{"formula": "Pd4Nb5P4", "sg": "I4/m, No. 87", "xc": "DFT-r2SCAN", "average on-site harmonic force constant for niobium [N/m]": 179, "average on-site harmonic force constant for palladium [N/m]": 155, "average on-site harmonic force constant for phosphorus [N/m]": 196}
{"formula": "Ba2TaNbO6", "sg": "Fm-3m", "case": "In substituting for Ta, 1 in 4", "xc": "DFT-r2SCAN", "remark": "doubtful", "substitutional energy [eV]": 2.95}
{"formula": "Cd2Ba5Sb5F", "sg": "Cmcm, No. 63", "xc": "r2SCAN+rVV10", "elastic stiffness C44 [GPa]": 23.5, "elastic stiffness C55 [GPa]": 35.9, "elastic stiffness C66 [GPa]": 24.7}
{"formula": "ZrSc2MnS6", "sg": "R3, No. 146", "xc": "r2SCAN shifted to the HSE06 gap", "static refractive index n(0)": 2.76, "electronic dielectric constant": 7.63, "index of refraction at 589 nm": 3.17, "optical anisotropy Δn in the long-wavelength limit": 0.031, "double refraction for 589 nm light": 0.095, "direct absorption onset at α = 1 μm⁻¹ [eV]": 2.40}